crystal, symmetry, theory, result
Hf4GeSb7, "Pm, no. 6", r²SCAN, energy above hull 6 meV/atom; cohesive energy 4.40 eV/atom; states at Fermi level 0.29 per eV per atom; unenhanced Sommerfeld coefficient 8.0 mJ/(mol K²); density 9.82 g/cm³; formation energy with spin-orbit coupling -0.475 eV/atom
Sn2GaPd8, "Immm, no. 71", r²SCAN, energy above hull 70 meV/atom; cohesive energy 4.30 eV/atom; states at Fermi level 0.36 per eV per atom; unenhanced Sommerfeld coefficient 9.3 mJ/(mol K²); density 10.79 g/cm³; formation energy with spin-orbit coupling -0.464 eV/atom
Ir5CrP, "P4/mmm, no. 123", r²SCAN, energy above hull 83 meV/atom; cohesive energy 6.33 eV/atom; states at Fermi level 0.53 per eV per atom; unenhanced Sommerfeld coefficient 8.68 mJ/(mol K²); density 17.64 g/cm³; formation energy with spin-orbit coupling -0.250 eV/atom
InNiY4, "F-43m, no. 216", r²SCAN, energy above hull 13 meV/atom; cohesive energy 4.31 eV/atom; states at Fermi level 0.99 per eV per atom; unenhanced Sommerfeld coefficient 14.04 mJ/(mol K²); density 5.58 g/cm³
Rh2ZnGa, Fm-3m, r²SCAN, energy above hull 0.0 meV/atom; cohesive energy 4.47 eV/atom; states at Fermi level 0.27 per eV per atom; unenhanced Sommerfeld coefficient 2.52 mJ/(mol K²); density 10.61 g/cm³
TiPt3, Pmmn, r²SCAN, energy above hull 42 meV/atom; cohesive energy 6.31 eV/atom; states at Fermi level 0.38 per eV per atom; unenhanced Sommerfeld coefficient 3.60 mJ/(mol K²); density 17.4 g/cm³; formation energy with spin-orbit coupling -0.857 eV/atom
ZnNi2Cr, "P4/mmm, no. 123", r²SCAN, energy above hull 6 meV/atom; cohesive energy 3.69 eV/atom; states at Fermi level 0.68 per eV per atom; unenhanced Sommerfeld coefficient 6.40 mJ/(mol K²); density 8.39 g/cm³
GaFeCo2, "P4/mmm, no. 123", r²SCAN, energy above hull 47 meV/atom; cohesive energy 4.44 eV/atom; states at Fermi level 0.35 per eV per atom; unenhanced Sommerfeld coefficient 3.32 mJ/(mol K²); density 8.80 g/cm³